Calculated properties

EAM (force field) predicts that Cu2PtCo (C2/m) has a unit-cell volume of 97.36 Å³ and a number of formula units Z of 2.
PET-OMat-S (machine-learned potential) predicts that BeHg2SSe2 (P3m1) has a cell volume V of 121.5 Å³ and a number of formula units Z of 1.